DFT results

DFT (r2SCAN) run on BaSrBiScO6 [No. 146] finished: unit cell volume (hexagonal axes) = 429.3 Å³, number of atoms in the cell = 30, volume per atom = 14.31 Å³
DFT (LDA) run on WC-type MoN finished: unit cell volume = 19.61 Å³, number of formula units Z = 1
DFT-PBEsol run on Li4SnSiSb4 [No. 38] finished: volume of the unit cell (20 atoms) = 469.0 Å³
GFN1-xTB (tight binding) run on W4SSe7 [No. 156] finished: cell volume V (12 atoms) = 223.0 Å³
DFT (r2SCAN) run on CsCaSbCl6 [No. 149] finished: volume of the unit cell (Z = 1) = 332.2 Å³, volume per atom = 36.91 Å³
DFT (LDA) run on Zn2Ge3Sn3O8 [P4mm] finished: conventional cell volume = 237.5 Å³, number of formula units Z = 1, volume per atom = 14.85 Å³
DFT-PBE run on Na2CoRuO4 [C2/m] finished: cell volume = 173.3 Å³, number of formula units Z = 2
DFT-PBEsol run on Sr2IrO4 [No. 10] finished: cell volume (Z = 1) = 115.5 Å³
DFT (r2SCAN) run on Pb2HfTiO6 [No. 225] finished: unit cell volume = 518.1 Å³, number of formula units Z = 4, volume per atom = 12.95 Å³
r²SCAN+rVV10 run on BaLaCuTeSe2 [Pnma] finished: unit cell volume = 669.4 Å³, number of atoms in the cell = 24
AM05 run on MgRuCoSi [No. 216] finished: unit cell volume = 194.1 Å³, number of atoms in the cell = 16
mBEEF run on IrCuZn4Si2 [P-6m2] finished: volume of the unit cell = 114.1 Å³, number of atoms in the cell = 8, volume per atom = 14.26 Å³